LaScMgIn (F-43m); r²SCAN; occupation n_5s per In atom: 1.2; occupied In 5s band center relative to the Fermi level: -5.59 eV; occupation n_5p per In atom: 2.6; occupied In 5p band center relative to the Fermi level: -1.76 eV